Calculated properties

formula, symmetry, method, remark, result
cubic Zr₃V intermetallic, Fm3̄m, PBE, another spin order may be lower, net magnetic moment 1.73 μB per formula unit
rhombohedral SnV₆O₁₂ (tin vanadium oxide), R3̄, r2SCAN+U, -, total spin moment 10.00 μB per formula unit
cubic SnCo₂Nb, -, vdW-DF-cx, -, total magnetic moment 1.65 μB per formula unit
triclinic Mo₄K₅AsO₁₆, P1̄, r2SCAN, -, magnetic moment per formula unit 0.00 μB
Fe3ZnSn2, P6/mmm, r2SCAN, -, total magnetic moment per formula unit 0.00 μB
triclinic AlNaSi₃O₈, P1, r2SCAN, -, total magnetic moment per formula unit 0.00 Bohr magnetons
orthorhombic FeNiCuGe₂ (iron nickel copper germanide), Pmma, r2SCAN, -, net moment per formula unit 0.00 μB
tetragonal KInSe₂ (potassium indium selenide), I4̄2d, HSE06, -, magnetic moment 0.00 μB per formula unit
Mn2Cr3FeO8, R-3m, r2SCAN, other calculations of this phase find no net moment, net magnetic moment 3.99 μB/formula unit
TlTaO3, Fd-3m, HSE06, -, total spin moment 0.00 μB/formula unit
orthorhombic FePt₃B₄ (iron platinum boride), Pmm2, TM, another spin order may be lower, net magnetic moment 1.00 μB/formula unit
rhombohedral WMoZn₁₂ intermetallic, R3̄m, PW91, -, magnetic moment per formula unit 0.43 μB
tetragonal CdGeAs₂, P4̄m2, r2SCAN, -, total magnetic moment per formula unit 0.00 μB
K2RhBr2Cl4, I4/mmm, r2SCAN+rVV10, -, magnetic moment 1.00 μB/formula unit
trigonal Zr₃CrIn₂C₂ (zirconium chromium indium carbide), P3m1, r2SCAN, another spin order may be lower, net magnetic moment 2.04 μB/formula unit
triclinic CsCu₂CoBr₈ (cesium copper cobalt bromide), P1̄, r2SCAN+U+rVV10, -, total magnetic moment per formula unit 0.07 μB
orthorhombic Ca₂AuZnGe₂ (calcium gold zinc germanide), Pmc2₁, PBE, -, net moment 0.00 μB/formula unit
CrFe4Rh, F-43m, PBEsol, doubtful, total magnetic moment 5.45 μB/formula unit
ThCCl, C2/m, r2SCAN+rVV10, -, net magnetic moment 0.00 μB per formula unit
rhombohedral MgHgMn₂Te₄ (magnesium mercury manganese telluride), R3m, HSE12s, not the ground state, magnetic moment per formula unit 10.0 μB
monoclinic BaFeTe₃ (barium iron telluride), C2, r2SCAN, -, magnetic moment 0.00 μB/formula unit
monoclinic TlI₇ (thallium iodide), P2₁/m, r2SCAN+rVV10, -, total magnetic moment 0.00 μB per formula unit
monoclinic CN₂S₂Cl₂, P2₁/m, r2SCAN+D4, -, magnetic moment 0.00 μB per formula unit
Y5Os2O12, C2/m, r2SCAN, -, net magnetic moment 0.00 μB per formula unit